MACE-MPA-0 (machine-learned potential) run on Y5TiZn6 (#71) finished: average volume per atom = 22 A^3/atom
r²SCAN run on Cs3YSb2 (#72), temperature: 300 finished: largest eigenvalue of κ_lat (r2SCAN, phonon BTE, T = 300 K) = 0.67 W/mK, κL (avg., isotopically pure, 300 K, r2SCAN-BTE) = 0.47 W/mK, proportion of heat-carrying phonon scattering due to four-phonon interactions in an r2SCAN BTE calculation at 300 K = 14.6 %, phonon mean free path at which the normalized cumulative κL reaches 0.5 (BTE with r2SCAN, T = 300 K) = 9.0 nm, lattice thermal conductivity κa at 300 K from r2SCAN BTE calculations = 0.37 W/mK, b-axis lattice thermal conductivity at 300 K from the Boltzmann transport equation with r2SCAN = 0.37 W/mK
r²SCAN run on ζ-Fe2N-type vanadium hemicarbide, (102) surface plane finished: vacuum work function = 4.7 eV
r²SCAN run on In3Ga8Sn (#160) finished: ΔEf = 0.2 eV atom⁻¹
r²SCAN run on HfZrBiP (P-3m1) finished: Hf 5d projected DOS at the Fermi level (states/eV per Hf atom) = 0.44, Zr 4d projected DOS at the Fermi level (states/eV per Zr atom) = 0.42, Bi 6s projected DOS at the Fermi level (states/eV per Bi atom) = 0.007, Bi 6p projected DOS at the Fermi level (states/eV per Bi atom) = 0.049, P 3p projected DOS at the Fermi level (states/eV per P atom) = 0.020
r²SCAN run on MnCo5Ga4 (C2/m) finished: theoretical density = 8.88 g/cm3, energy relative to the most stable decomposition products = 2 meV atom⁻¹, crystal binding energy relative to isolated atoms = 4.03 eV atom⁻¹, density of states at the Fermi energy = 0.44 per eV per atom
HSE12 run on CrIr5 (Cmmm), (010) surface, 5.7 Å film (remark: doubtful: it includes the strain energy of another functional's geometry) finished: surface energy γ = 3.3 J/m^2
r²SCAN run on CaScCu2Ga2 (P-3m1) finished: real part ε1 of the complex permittivity for 633 nm light = 1.7, absorptive part ε2 of the complex permittivity for 633 nm light = 16
r2SCAN + SOC run on Ni14GaSb (#123) finished: dimensionless magnetic hardness (κ) = 0.80, upper limit of the energy product = 50 kJ/m³, spin part of the magnetisation = 0.50 T
r2SCAN+rVV10 run on K2HgAuCl6 (#12) finished: ΔEf = -1.3 eV atom⁻¹
r²SCAN run on SrIrF6·2H2O (#14) finished: magnetization = 0.072 T
PET-OMat-S+D3(BJ) (machine-learned potential) run on SrMg5N2Sb2 (I4/mmm) finished: bulk modulus K = 76 GPa
PET-OMat-S (machine-learned potential) run on CuC4N6 (P42/mnm) (remark: doubtful: it includes the strain energy of another functional's geometry) finished: ΔEf = 0.3 eV atom⁻¹
HSE run on disilicon dinitride oxide (#36), Cl hopping between interstitial positions, orthorhombic, -1 charge state finished: migration energy along [0 0 1] = 0.58 eV
r2SCAN+rVV10 run on amorphous Si0.71La0.18B0.11O1.193N0.441 (remark: a learned potential made the glass) finished: longitudinal acoustic (LA) sound velocity vLA = 5.72 km s⁻¹, S-wave velocity = 3.32 km s⁻¹
GGA-PBEsol run on ScRhPtIn (I-4m2) finished: lowest zone-centre optic mode frequency (negative when imaginary) = 115.9 1/cm, phonon-limited in-plane resistivity ρab at 300 K = 31.56 micro-ohm cm, phonon resistivity ρph parallel to c at T = 300 K = 3.339 micro-ohm cm, λep = 0.166, mean free path of electrons at 300 K = 18.31 nm
r²SCAN run on RbLiNpO3 (#63) finished: effective density of states in the valence band at 300 K = 1e+21 cm^-3, splitting between the top valence band and the next same-spin band = 0.00 eV, splitting between the highest spin-up and highest spin-down valence states = 2.38 eV
r²SCAN run on Zn4B6O13 (I-43m) finished: electron density-of-states effective mass = 0.64 m_0, Nc at 300 K = 1.3e+19 cm^-3, energy of the next conduction band above the lowest one = 3.74 eV, hole effective mass mh* = 4.6 m_0, valence band DOS mass = 14 m_0, effective density of states in the valence band at 300 K = 1.3e+21 cm^-3
r2SCAN+rVV10 run on WSi2N4/BiI3 vdW heterojunction finished: binding energy per unit area = 13.64 meV Å⁻², d_int = 3.539 Å, interfacial dipole shift = -0.07 eV
r²SCAN run on MoCr2Ir5 (#42), Mössbauer signal from 193Ir nuclei finished: mean IS (vs. metallic Ir) = 0.77 mm/s
r²SCAN run on BaIr4Ga6 (#187) finished: intensity reflection coefficient at 450 nm = 55 %, intensity reflection coefficient at 550 nm = 61 %, intensity reflection coefficient at 633 nm = 64 %, intensity reflection coefficient at 650 nm = 64 %
r²SCAN run on MgTiCuIn (#99) finished: bulk modulus K = 82 GPa
r2SCAN+rVV10 run on Ba3Pt2Sb3 (Cmcm) finished: elastic constant C11 = 92.5 GPa, elastic constant C12 = 34.0 GPa, elastic constant C13 = 43.0 GPa, elastic constant C22 = 82.2 GPa, elastic constant C23 = 24.7 GPa, elastic constant C33 = 80.0 GPa
GGA-PBEsol run on HfTiNiSi2 (Pmc21) finished: ΔEf = -0.8 eV atom⁻¹
GGA-PBEsol run on Sr6Ca6SnSi5 (#174), +1.5% biaxial strain in the (0001) plane finished: strain energy Es = 2.996 meV atom⁻¹, average of the two in-plane principal stresses (tension taken as positive) = 1.087 GPa
r2SCAN+rVV10 run on V3PdSb3 (#4) finished: net magnetic moment μ = 0.0 μB/atom
GGA-PBEsol run on ScRu2Ge2 (#139), neutral Ru on the Sc site, 25-atom cell, from the pure elements finished: formation energy E_f = 4.2 eV
r²SCAN run on SrNiPtGe2 (#119) finished: electric field gradient Vzz at Sr = -2.62 ×10²¹ V/m², EFG asymmetry parameter η at the Sr site = 0.00, magnitude of the Sr quadrupole coupling constant = 19.3 MHz, highest pure quadrupole resonance frequency of strontium = 3.22 MHz, electric field gradient Vzz at Ni = 0.77 ×10²¹ V/m², EFG asymmetry parameter η at the Ni site = 0.00
r²SCAN run on ScTa4Ru5 (#123) finished: number of electrons in occupied 3d states per Sc atom = 1.8, scandium 3d band centre (filled states only, Fermi level at zero) = -2.76 eV, number of electrons in occupied 5d states per Ta atom = 3.8, tantalum 5d band centre (filled states only, Fermi level at zero) = -3.76 eV, number of electrons in occupied 4d states per Ru atom = 7.3, ruthenium 4d band centre (filled states only, Fermi level at zero) = -3.53 eV
r²SCAN run on Hf5Rh3 (P4/mmm) finished: number of electrons outside the atoms per formula unit = 0.46
HSE run on Ir(HF2)F4 (#12) finished: calculated minimum direct band gap = 1.94 eV
r²SCAN run on GdAl3(BO3)4 (R32), at 300 K finished: 50% thermal conductivity accumulation frequency = 114 1/cm, 90% thermal conductivity accumulation frequency = 280 1/cm